Simulation summary

LDA predicts that MgCu₄Sn [F4̄3m] has a minimum optical phonon frequency ω_min at the Γ point (imaginary modes negative) of 81.75 cm^-1. PBEsol predicts that FeCo₂Pb [Fm3̄m] has a minimum optical phonon frequency ω_min at the Γ point (imaginary modes negative) of 149.7 cm^-1.